DFT results

formula, symmetry, theory, remark, net magnetic moment [μB/formula unit]
defect chalcopyrite zinc indium selenide, -, HSEsol, -, 0.00
GaSc6Si2, "Immm, #71", r2SCAN, -, 0.00
CoGa4Pd3Sr2, "P-4m2, #115", PBEsol, doubtful: it relaxed to a cell whose proportions differ from the given one's by over 8%, 0.11
NbReS4, P-6m2, rev-vdW-DF2, -, 0.00
ClP6Tl, "Pc, #7", r2SCAN+rVV10, -, 0.00
ScIn3S6, R3, r2SCAN, -, 0.00
AgFeInPd, "F-43m, #216", AM05, another spin order may be lower, 3.16
AlIn3P4, "P-43m, #215", HSE06, -, 0.00
Sc2O, Fd-3m, r2SCAN, -, 0.00
F12LiMg4Rh, "Cmm2, #35", r2SCAN, -, 0.00
AgAsO6Te, "P312, #149", r2SCAN, -, 0.00
In2SSe2, "Cc, #9", PBEsol, -, 0.00
BaHgS2, "Pmc21, #26", r2SCANh, -, 0.00
SiB6 (silicon hexaboride), "R-3m, #166", r2SCAN, -, 0.55
Li4CoF7, F-43m, r2SCAN+U, -, 0.00
SbSnTl2, "P4mm, #99", r2SCAN, -, 0.00
lanthanum zirconium oxide pyrochlore, -, r2SCAN, -, 0.00
La2PSb, "R-3m, #166", r2SCAN+rVV10, -, 0.00
As2Ba4Mn2Te3, "I4/mmm, #139", r2SCAN+rVV10, -, 0.00
YTi4Co5, P4/mmm, r2SCAN, -, 4.08
GaNi4Si7, "P-43m, #215", r2SCAN, -, 0.00
La3SbSe3, P2221, HSEsol, -, 0.00
Ag3Mn, "I4/mmm, #139", r2SCAN, not the ground state, 4.56
FePd2Pt, "Pmmm, #47", PBE, another spin order may be lower, 3.92
CsLiZnS2, P4222, r2SCAN+rVV10, -, 0.00
AgF6Ti, "P-1, #2", vdW-DF, other calculations of this phase find no net moment, 1.00
Fe3Pd4, C2/m, r2SCAN, -, 10.6
As2SeSn4, "P-3m1, #164", r2SCAN+rVV10, -, 0.00
Br2Gd2Pb, "P-3m1, #164", r2SCAN+rVV10, -, 0.00
CeF7Sn, "P21, #4", r2SCAN+U, the magnetic order is undecided, 1.00
Co2NiSi, "Fm-3m, #225", LDA, -, 1.28
DyMgPd, P-62m, r2SCAN, 4f moments left out, 0.00